Simulation summary

With r2SCAN, we obtain for Au₆GaSr (R-3m) a permittivity at 633 nm (ε1) of -8.0 and a permittivity at 633 nm (ε2) of 17. With r2SCAN, we obtain for L12 GeNi₃ (Pm-3m) a density of 9.355 g/cm³, a mean distance to the nearest neighbour of 2.499 Å, a lattice constant a of 3.534 Å and a mean distance from Ge to its 12 nearest neighbours of 2.499 Å. In experiments on GeNi3 (Pm-3m), a = 3.56 Å (L1_2). With SevenNet-0 (machine-learned potential), we obtain for LuNb₂ScSi₂ (Ima2) (remark: doubtful: it relaxed to a cell whose proportions differ from the given one's by over 8%) a formation energy of -0.64 eV per atom. Calculations on Al₂CrIr₂NiV₂ (P-4m2) with r2SCAN yield a Curie temperature of 703 K, a mean field temperature of 1200 K, a Curie Weiss temperature of -1540 K and a magnon bandwidth of 491 meV. Calculations on CaNiNpO₆ (C2/c) with HSE06 yield a sizes of the largest moments within atomic spheres (Ni) of 0.88 μB. With PBEsol, we obtain for cubic InP (F-43m) ((110) plane strained biaxially by -1%) a calculated smallest direct gap of 0.584 eV. In the lab, unstrained InP (F-43m) shows a band gap of 1.35 eV (300 K). With r2SCAN, we obtain for CaCo₂Si₃ (Cmcm) a density of 4.73 g/cm³, an energy above competing phases of 9 meV/atom, a cohesive energy of 4.76 eV/atom and a states at Fermi level of 0.31 per eV per atom. Calculations on RuScSn (I4/mmm) with r2SCAN yield a nearest neighbours (Ru–Sn) of 2.74 Å and a nearest neighbours (Sc–Ru) of 2.74 Å.